Ca1 Cu1 Li1 S4 Si1 (No. 7) by DFT (r2SCAN) → volume of the conventional unit cell (16 atoms) 324.6 Å³